First-principles data

With vdW-DF3-opt1, we obtain for a (101̄0)-cut slab of Zn₂Ni₆Ge (about 12 Å thick (on the ordered crystal's own axes)) a DOS within ~0.2 eV of EF of 0.831 states/eV per atom.
Calculations on Ti₅Co₄Nb (P4/mmm) with TPSS yield a DOS within ~0.2 eV of EF of 0.780 states/eV per atom, a spin polarization near the Fermi level of 35.37 % and a largest atomic spin magnetic moment of 1.133 Bohr magnetons.
Calculations on AlPb₂AgLa (I4̄m2) (on the lattice of LaAgGa2Al) with WC yield a DOS within ~0.2 eV of EF of 0.431 states/eV per atom.
With HSE06 hybrid DFT, we obtain for SnCa₂N₂ (C2/m) a DOS within ~0.2 eV of EF of 0.072 states/eV per atom, a Voigt–Reuss–Hill shear modulus of 55.48 GPa, a Young's modulus (Voigt–Reuss–Hill average) of 136.1 GPa, a ν (Hill average) of 0.226, an aggregate compressional wave velocity VP of 5.876 km s⁻¹ and a transverse elastic wave velocity in the polycrystal of 3.495 km s⁻¹.
Calculations on Au2In (I4/mmm) (on the lattice of Au2Al) with HSE06 hybrid DFT yield a DOS within ~0.2 eV of EF of 0.192 states/eV per atom and an average band velocity magnitude at EF of 14.45 10⁵ m/s.
With HSE12s+SOC, we obtain for a (100)-oriented surface of PtPdCaGe₂ (I4̄m2) (8.6 Å film) a DOS within ~0.2 eV of EF of 0.413 states/eV per atom.
Calculations on a (110)-oriented surface of Ga₄RhSc₅ (P4/mmm) (7.0 Å film) with r2SCAN meta-GGA yield a DOS within ~0.2 eV of EF of 0.928 states/eV per atom.
Calculations on Ga₃Y (Pm3̄m) with DFT (PBEsol) yield a DOS within ~0.2 eV of EF of 0.396 states/eV per atom, an average band velocity magnitude at EF of 7.784 10⁵ m/s, a Voigt–Reuss–Hill shear modulus of 43.82 GPa, a Young's modulus (Voigt–Reuss–Hill average) of 110.3 GPa, an elastic tensor component C11 of 132.8 GPa and an elastic tensor component C12 of 48.04 GPa.
With r2SCAN+rVV10, we obtain for PdMo₂Te₃Se₃ (R3) a DOS within ~0.2 eV of EF of 0.468 states/eV per atom, a spin polarization near the Fermi level of 76.84 % and a largest atomic spin magnetic moment of 1.769 Bohr magnetons.
Calculations on the (001) surface of Nb4SbSe8 (F-43m) (15.8 Å film) with optB88-vdW yield a DOS within ~0.2 eV of EF of 0.477 states/eV per atom.
Calculations on CoKBr₃ (P6₃/mmc) (spins alternating (0001) planes) with r2SCAN meta-GGA yield a DOS within ~0.2 eV of EF of 1.049 states/eV per atom, a largest atomic spin magnetic moment of 2.514 Bohr magnetons and an E − E(FM start) of 334.3 meV per Co atom.
Calculations on Zr₃S₂Se₃Te (P3m1) with DFT-LDA yield a DOS within ~0.2 eV of EF of 0.195 states/eV per atom.
Calculations on a (100)-oriented surface of Zn₅Ag₄ (I4/mmm) (12.4 Å film) with r2SCAN meta-GGA yield a DOS within ~0.2 eV of EF of 0.273 states/eV per atom.
Calculations on In₃GaN₂Sb₂ (Pm) with r2SCAN meta-GGA (remark: doubtful: the average over energy may be far from the value at the Fermi level itself, and can even change the other way) yield a DOS within ~0.2 eV of EF of 0.280 states/eV per atom.
With vdW-DF-cx, we obtain for Zn₃RhLa₄ (Pmm2) a DOS within ~0.2 eV of EF of 0.951 states/eV per atom.
With r2SCAN+D3(BJ)-ATM, we obtain for a (110)-oriented surface of Cu₉Ag (P4/mmm) (5.5 Å film) (remark: doubtful) a DOS within ~0.2 eV of EF of 0.294 states/eV per atom.